GGA-PBE run on Y166 (P6/mmm) finished: unit-cell volume = 231.4 Å³, number of atoms in the cell = 13
r2SCAN+rVV10 run on AuCsKPb3RbSn (Pmn21) finished: unit-cell volume (16 atoms) = 624.6 Å³
HSE run on BiCsGeS4 (P21/c) finished: unit-cell volume = 857.9 Å³, number of formula units Z = 4
HSE06+D3 run on full-Heusler Fe2MnSi finished: unit-cell volume = 195.7 Å³, number of atoms in the cell = 16, volume per atom = 12.23 Å³